First-principles data

* Cu2F2O [Fddd]: r2SCAN+U largest magnetic moment from the spin density integrated over an atomic sphere 0.72 μB, relative energy of the lowest-lying non-altermagnetic spin structure (lowest altermagnet taken as zero) -1.9 meV per magnetic atom
* RbTe4TlY2 [P-6m2]: DFT-r2SCAN lowest optical-branch frequency at the BZ center (negative for an imaginary mode) 29.76 cm^-1, κl,avg (300 K) 1.117 W/m-K, κL (⊥ c, 300 K) 1.388 W/m-K, lattice thermal conductivity κL along c at 300 K 0.573 W/m-K, directionally averaged lattice thermal conductivity at 300 K without isotope scattering 1.121 W/m-K
* FeGeRh [P4/nmm]: DFT-r2SCAN plasma frequency ωp 2.08 eV, √⟨v_F²⟩ 2.91 ×10⁵ m/s, product of resistivity and mean free path 37.2 ×10⁻¹⁶ Ω m², minimum unscreened plasma frequency 1.40 eV, highest plasma frequency ωp in any direction 2.34 eV, best-axis ρλ 28.4 ×10⁻¹⁶ Ω m²
* LuCm3V4O16 [C222]: DFT-r2SCAN abs(ms) on Cm (SOC) 6.23 μB, net spin moment μS from a spin-orbit calculation 6.83 μB per formula unit
* LaVN3 [P1]: DFT-r2SCAN m*h (20° off [111]) 0.57 m_0, m*h (6° off [1−11]) 1.4 m_0, m*h (23° off [1−1−1]) 2.6 m_0
* MgO5Ti2 [C2/c]: DFT-r2SCAN electron–LO-phonon coupling constant αe 3.67, electron polaron binding energy 335 meV, Fröhlich coupling constant α for holes 3.69, polaron binding energy for holes 337 meV
* HfPtGa [P-62m]: DFT-r2SCAN Im ε_inter at ħω = 0.5 eV 1.9, Im ε_inter at ħω = 0.75 eV 5.0, Im ε_inter at ħω = 1 eV 12, Im ε_inter at ħω = 1.25 eV 26, Im ε_inter at ħω = 1.5 eV 23, Im ε_inter at ħω = 2 eV 21
* AgAu8Ga2 [C2/m]: DFT-r2SCAN EFG Vzz (Ag) -3.56 ×10²¹ V/m², electric field gradient asymmetry η at the silver nucleus 0.31, EFG Vzz (Ga) -5.74 ×10²¹ V/m², electric field gradient asymmetry η at the gallium nucleus 0.77, magnitude of the Ga quadrupole coupling constant 23.7 MHz, highest Ga NQR frequency 13.0 MHz